{"formula": "a-Hf21.2Al15.4O58.9N4.4", "xc": "r²SCAN+rVV10", "remark": "a learned potential made the glass", "minimum thermal conductivity κ_min at 300 K from the Cahill model [W/(m K)]": 1.0, "high-temperature amorphous limit of thermal conductivity (Cahill–Pohl) [W/(m K)]": 1.2, "longitudinal sound velocity [km/s]": 5.37, "shear wave velocity [km/s]": 2.83}
{"formula": "a-Si37.1Al2.8O23.4N36.7", "xc": "r²SCAN+rVV10", "remark": "a learned potential made the glass", "minimum thermal conductivity κ_min at 300 K from the Cahill model [W/(m K)]": 1.5, "high-temperature amorphous limit of thermal conductivity (Cahill–Pohl) [W/(m K)]": 2.0, "longitudinal sound velocity [km/s]": 8.58, "shear wave velocity [km/s]": 5.05}
{"formula": "amorphous Ti51Bi49 oxide", "xc": "r²SCAN+rVV10", "remark": "a learned potential made the glass", "minimum thermal conductivity κ_min at 300 K from the Cahill model [W/(m K)]": 0.72, "high-temperature amorphous limit of thermal conductivity (Cahill–Pohl) [W/(m K)]": 0.77, "longitudinal sound velocity [km/s]": 3.90, "shear wave velocity [km/s]": 2.05}
{"formula": "a-Hf23.2Al7.6Ti3.8O65.4", "xc": "r²SCAN+rVV10", "remark": "a learned potential made the glass", "minimum thermal conductivity κ_min at 300 K from the Cahill model [W/(m K)]": 1.0, "high-temperature amorphous limit of thermal conductivity (Cahill–Pohl) [W/(m K)]": 1.1, "longitudinal sound velocity [km/s]": 5.18, "shear wave velocity [km/s]": 2.70}